Calculated properties

We ran r²SCAN on RbLuMo2O8 (No. 164) and found that its basal-plane hole effective mass is 9.7 mₑ and its c-axis hole effective mass is 8.7 mₑ.
When MgTa2N4 (No. 63) is calculated with r2SCAN with spin–orbit coupling (remark: The undoped crystal's own electrons and holes change the coefficient by 10 μV/K or more up to 10¹⁸ per cm³ at 900 K, and the second set's often at heavier doping and lower temperature too. Those values hang on the gap, and on giving electrons and holes the same relaxation time. r2SCAN usually makes a gap too narrow. HSE06 gives these bands a gap of 1.29 eV), the intrinsic σ/τ along the a axis at 600 K is 0.0034 ×10¹⁸ per Ω m s, the intrinsic σ/τ along the a axis at 900 K is 0.077 ×10¹⁸ per Ω m s, the intrinsic b-axis conductivity per unit relaxation time (σb/τ) at T = 600 K is 0.0016 ×10¹⁸ per Ω m s, the intrinsic b-axis conductivity per unit relaxation time (σb/τ) at T = 900 K is 0.039 ×10¹⁸ per Ω m s, the relaxation-time-normalized electrical conductivity of the undoped crystal parallel to the c axis at 600 K is 0.0014 ×10¹⁸ per Ω m s and the relaxation-time-normalized electrical conductivity of the undoped crystal parallel to the c axis at 900 K is 0.029 ×10¹⁸ per Ω m s.
We ran r²SCAN on Sr2IrAu3Ga4 (No. 115) and found that its width of the hyperbolic region is 0.07 eV and its avg. Im ε_inter for λ from 800 to 2500 nm is 46.
We ran r2SCAN+rVV10 on tetradymite (Bi14Te13S8) and found that its E above hull is 17 meV/atom, its atomisation energy per atom is 2.98 eV atom⁻¹, its density is 7.23 g/cm^3 and its DFT+SOC formation energy is -0.239 eV atom⁻¹.
We ran r2SCANh on ordered AcAs0.25P0.75 (No. 221) and found that its atomic volume is 31.9 A^3/atom.
We ran r2SCAN+U+rVV10 on CoMn2Br6 (No. 12) and found that its net magnetization is 0.00 μB/atom.
We ran r2SCAN with spin–orbit coupling on holes in CaTi5O11 (Pnma) (remark: The holes are so heavy that they may hop rather than move in bands, which the calculation assumes) and found that its S (900 K, doping 1e+18 cm⁻³) is 820 μV/K, its S (900 K, doping 1e+19 cm⁻³) is 622 μV/K, its S (900 K, doping 1e+20 cm⁻³) is 424 μV/K and its S (900 K, doping 1e+21 cm⁻³) is 224 μV/K.
When Y2Ru (No. 140) is calculated with r²SCAN, the incompressibility is 78 GPa.
We ran r²SCAN on WO3 (Pbcm) and found that its Δa/a0 in percent at a ΔV/V0 of 1% is 0.40, its relative change in lattice constant b (%) for a volume expansion of 1% is 0.44 and its percent c-axis strain at 1% volumetric strain is 0.16.
When Be2GeSiAs4 (No. 82) is calculated with PET-OMAD-S (machine-learned potential), the atomic volume is 19.2 A^3/atom.
When Ga4AlBN6 (No. 146) is calculated with r2SCAN+D4, the ΔHf is -0.85 eV atom⁻¹.
We ran r²SCAN on Hf4Al2CN (No. 164) and found that its incompressibility is 154 GPa.
When Sr2Pt5Au5 (No. 47) is calculated with r²SCAN, the ΔHf is -0.56 eV atom⁻¹.
When LiBaMnS3 (No. 11) is calculated with r²SCAN, the DOS effective mass md* of the conduction band is 4.1 mₑ, the NC (300 K) is 2.1e+20 per cm³, the separation between the lowest conduction band and the next one of the same spin is 0.00 eV, the mh is 2.2 mₑ, the density of states effective mass of holes is 3.4 mₑ and the effective density of states at the valence band edge at room temperature is 1.6e+20 per cm³.
We ran r²SCAN on Ga3Al2N2Sb3 (No. 8) (on the lattice of Ga3Al2N2As3) and found that its average distance from each atom to its closest neighbor is 2.076 Å and its mean distance d_avg of the 4 nearest atoms from the Sb site is 2.512 Å.
When YVW2O8 (No. 13) is calculated with r2SCAN+U, the absolute value of the spin moment μS at the V site (SOC included) is 1.61 μ_B, the absolute value of the spin moment μS at the W site (SOC included) is 0.41 μ_B and the total spin magnetic moment with spin-orbit coupling is 3.96 μB per formula unit.